formula & symmetry & case & theory & result \\
\hline
TaSn$_{2}$F$_{9}$ & P2$_{1}$3 & - & DFT-HSE06 & calculated direct band gap 4.60 eV \\
Ga3Al5PAs7 & R3m & at 3 GPa & MVS & calculated smallest valence-to-conduction band gap at the same k-point 2.620 eV \\
CrRbCs$_{2}$OF$_{5}$ & Fmm2 & - & r2SCAN+U & E$_{hull}$ 73 meV per atom; volumetric mass density 4.47 g cm⁻³ \\
GaTiY$_{2}$N & P4/mmm & - & DFT-r2SCAN & interband ε$_{2}$ at 0.5 eV 22; interband ε$_{2}$ at 0.75 eV 20; interband ε$_{2}$ at 1 eV 18; interband ε$_{2}$ at 1.25 eV 20; interband ε$_{2}$ at 1.5 eV 22; interband ε$_{2}$ at 2 eV 20 \\